Computed values

Ge2SbScSe5, nanosheet, two layers, parallel, Se over a deeper Se; DFT (LDA); bilayer E_bind per unit area 0.219 J/m^2
CsInO2 (R-3m), temperature: 300, carriers: electrons, doping: 20; AMSET in r²SCAN with spin-orbit coupling; n-type carrier mobility at room temperature computed with AMSET 73 cm²/Vs; Seebeck coefficient at room temperature and an electron concentration of 10²⁰ cm⁻³ (AMSET) -46 uV/K; maximum n-type power factor at room temperature (AMSET) 3.3 μW/(cm K²)
PbZnS2 (P-4m2); DFT (PBEsol) (remark: doubtful: the cell is unstable against strain in DFT); C11 70.38 GPa; C12 30.93 GPa; C13 50.60 GPa; C33 87.58 GPa; C44 -35.63 GPa
Cd3PI2Br (Pm); HSE06 with spin-orbit coupling; single-axis share of the spin texture at the conduction band minimum in HSE06 71 %; CBM spin splitting (HSE06) 4 meV; HSE06+SOC band gap 2.10 eV; HSE06 share of the spin texture along one axis near the VBM 88 %; HSE06 spin splitting at the valence band maximum 0.000 meV; HSE06 Rashba coefficient α_R at the CBM 0.24 eV Å
Zr3GeO8 (P-43m); DFT (r2SCAN); hydrostatic charge constant (d_h) 0.0 pC/N; maximum shear-mode piezoelectric charge coefficient 7.4 pC/N; largest squared coupling factor of the thickness-shear mode 2.6 %
HgFeI4 (I-4); r²SCAN+U+rVV10; net magnetization 0.00 μB/atom
MnTh3Sb3N3 (P4/nmm); DFT (r2SCAN); net magnetization 0.00 μB/atom
Ca2YSbO6 (R-3); hybrid DFT (HSE06); ΔE_f -2.74 eV/atom
TlInI2 (R-3m); r²SCAN+rVV10; ΔE_f -0.58 eV/atom
V2SeS (P-6m2); r²SCAN+rVV10; maximum on-site magnetic moment 2.26 μB; volume magnetization μ_0M 0.00 T; E(lowest non-FM order) − E(FM) -309 meV per magnetic atom
Fe3Ni (Fm-3m); DFT (r2SCAN); crystal density 8.10 g/cm³; energy relative to the most stable decomposition products 27 meV atom⁻¹; cohesive energy E_c 4.70 eV/atom; electronic density of states at the Fermi level N(E_F) 0.69 per eV per atom
HfMoN2 (P-6m2); DFT (PBEsol); compression modulus 311 GPa
KZnP (P-6m2), on the lattice of KZnAs; WC; conduction-band effective mass 0.08 m_0
spinel CdIn2Se4; r²SCAN+rVV10; crystal density 5.92 g/cm³; energy relative to the most stable decomposition products -21 meV atom⁻¹; cohesive energy E_c 3.20 eV/atom; vs measured: CdIn2Se4 (tetragonal pseudocubic, P-42m): density 5.54 g/cm³
AuCd (P6_3/mmc), on the lattice of AuSn; DFT (PBEsol) (remark: without LO-TO splitting); highest optical phonon frequency at Γ 147 1/cm
K3Cu3P2 (R-3m); r²SCAN, of the electrons alone, at long wavelengths; linear birefringence 0.525; n 2.634
LiPO3 (Aem2); hybrid DFT (HSE06); ΔE_f -2.38 eV/atom; vs measured: LiPO3 (monoclinic, P2/c): formation enthalpy -1254.8 kJ/mol (298 K)
TmMn4Ge2 (P4_2/mnm); DFT (r2SCAN); energy relative to the most stable decomposition products -40 meV atom⁻¹; electronic density of states at the Fermi level N(E_F) 0.49 per eV per atom
IrCu (P-6m2); DFT (PBEsol); lowest q = 0 optical phonon frequency ν_opt (minus sign if imaginary) 106.9 1/cm; phonon-limited in-plane resistivity ρ_ab at room temperature 17.18 μΩ·cm; c-axis resistivity due to electron-phonon scattering at room temperature 29.78 μΩ·cm; total EPC strength λ 0.483; conduction-electron mean free path at room temperature 3.719 nm
LuIn (P4/mmm); DFT (r2SCAN); ΔE_f -0.50 eV/atom
NbRu2Ti (Fm-3m); DFT (PBEsol); isotropic Poisson ratio (VRH) 0.363; longitudinal acoustic velocity (polycrystalline average) 5.984 km s⁻¹; isotropic aggregate V_S 2.772 km s⁻¹; Debye temperature from elastic wave velocities 378.7 K
Mg3In (P6_3/mmc); r²SCAN, from the optical spectrum; free-carrier plasma frequency ω_p 6.91 eV
CdHSI (Pmn21); rev-vdW-DF2; cell volume per atom 23.7 A^3/atom
Cs3Mn2GeCl9 (R3m); hybrid DFT (HSE06); calculated VBM–CBM gap 4.18 eV